* La2(HPO3)3·2H2O in P-1: DFT (r2SCAN) energy separation between the two highest valence bands 0.00 eV
* Rb3BiNp2Te6 in C2/m: r²SCAN+rVV10 energy above the convex hull 6 meV/atom, cohesive energy of the solid 3.68 eV/atom, density 6.09 g cm⁻³, heat of formation with spin-orbit effects included -1.130 eV/atom
* Ag4CuAu3Sb4 in I-42m: MACE-MPA-0 (machine-learned potential) lowest q = 0 optical phonon frequency ν_opt (minus sign if imaginary) 14.65 1/cm
* C6H4BClF3NO2 in C2/c: r²SCAN+rVV10 mean atoms-in-molecules (AIM) charge on F -0.67 e